rigid-ion Morse (force field) gives TiSiO4 [I41/amd] (remark: doubtful: it relaxed to a cell whose proportions differ from the given one's by over 8%) a cell volume V (Z = 4) of 245.3 Å³. PBEsol gives CaPbTi2O6 [Amm2] a unit-cell volume of 248.8 Å³ and a number of formula units Z of 2. Stillinger-Weber (force field) gives Cd3HgSeTe3 [Pmm2] a volume of the conventional unit cell (8 atoms) of 257.9 Å³. PBEsol predicts that BaCa3O4 [Pm-3m] has a volume of the conventional unit cell (8 atoms) of 126.1 Å³ and a volume per atom of 15.76 Å³. r2SCAN predicts that L12 NbIr3 has a unit cell volume of 59.28 Å³ and a number of formula units Z of 1. r2SCAN predicts that MgGa2HfN4 [R-3m] has a cell volume (hexagonal axes) of 275.8 Å³ and a number of formula units Z of 3. r2SCAN predicts that AgCuCdSiS4 [I-4] has a unit cell volume of 329.0 Å³ and a number of formula units Z of 2. PET-OMat-S (machine-learned potential) gives Ga3PSb2 [P3m1] a unit cell volume (Z = 1) of 161.4 Å³.